Calculated properties

B$_{28}$C$_{3}$ [#1], start: r²SCAN / G₀W₀@r2SCAN / lowest direct E$_{g}$^QP (G0W0 from r2SCAN) 2.38 eV / G₀W₀/r²SCAN gap difference E$_{g}$(direct) − E$_{g}$(fundamental) 0.00 eV